First-principles data

According to r2SCAN, Y₃Ir₂PtIn₂Sn [Amm2, orthorhombic] has a mean Bader atomic volume of yttrium of 15.0 Å3, a mean Bader atomic volume of iridium of 28.9 Å3, a mean Bader atomic volume of platinum of 25.2 Å3, a mean Bader atomic volume of indium of 20.9 Å3 and a mean Bader atomic volume of tin of 21.9 Å3.

At the r2SCAN and PBEsol+U level, NiGaCr₄S₈ [F4̄3m, cubic] (remark: signs depend on the cell's orientation) shows a piezoelectric strain coefficient d14 of 0.6 pC/N.

According to r2SCAN+rVV10, Mg₁₉BeSe₂₀ [P3m1, trigonal] has a D_calc of 4.22 g/cm3, an energy above the convex hull of competing phases of 26 meV per atom and an E_coh per atom of 3.73 eV per atom.

At the r2SCAN level, Y₂Ir₃ZnSi₄ [P4̄m2, tetragonal] shows a hyperbolic bandwidth of 0.00 eV and an average interband ε₂ between 800 and 2500 nm of 40.